Computed values

- strontium metaborate in Pbcn, silicon at the boron position (SiB), Δμ at the growth limit of lowest defect ΔHf: r2SCAN with HSE06 band edges formation energy with the Fermi level at midgap 1.32 eV